DFT results

crystal, symmetry, system, functional, remark, result
gamma-Y₂Si₂O₇, -, "Siᵢ, growth conditions giving the lowest defect formation energy", r²SCAN with HSE06 band edges, further charges may be stable, defect formation energy at the valence band maximum (q = -2) 15.06 eV; defect formation energy at the valence band maximum (q = -3) 22.30 eV; defect formation energy at the valence band maximum (q = -4) 28.63 eV
LaY2Bi3, P-3m1, -, r²SCAN+rVV10, -, number of 5d electrons per lanthanum atom in filled states 2.0; number of 4f electrons per lanthanum atom in filled states 0.2; band center ε_4f − E_F of occupied La states -1.37 eV; number of 4d electrons per yttrium atom in filled states 1.9; number of 6s electrons per bismuth atom in filled states 1.6; band center ε_6s − E_F of occupied Bi states -10.62 eV
pyrochlore La2Hf2O7, Fd-3m, at 300 K, r2SCAN, -, κ_lat 2.9 W m⁻¹ K⁻¹; lattice thermal conductivity κ_l in the absence of isotopic disorder 2.9 W m⁻¹ K⁻¹; lattice thermal conductivity κ_L for 100 nm grains 2.2 W m⁻¹ K⁻¹; thermal diffusivity due to phonons 1.2 mm²/s; isochoric heat capacity Cv 2.36 MJ/(m³ K); heat-capacity-weighted anharmonic linewidth (% of frequency) 4.2
ScCoRhSn, F-43m, -, r²SCAN + spin-orbit coupling, -, MAE/V -0.38 MJ/m³; anisotropy energy E_ani -0.15 meV per magnetic atom
SrAuO2, C2/m, -, HSE06, -, calculated direct gap E_g^dir 2.92 eV; bandgap calculated with spin–orbit coupling (SOC) 2.79 eV
hexagonal AuMg₅, "P6̄2m, No. 189", -, r2SCAN, -, "ħω_p (intraband, unscreened) 5.78 eV; lowest bare plasma energy over all polarisations 5.38 eV; lowest plasmon excitation energy 11.47 eV; −ε_1/ε_2 at 633 nm 1.3; solar energy absorption of an opaque layer 21 %; luminous transmittance of a 10 nm thick film 16 %"
rhombohedral BiGdO₃, "R3̄, No. 148", -, r2SCAN, -, net magnetization 0.0 μB/atom
Pt₂Sn₃ contact to 4H-SiC(0001), -, -, r2SCAN, -, specific interfacial energy 1.18 J/m2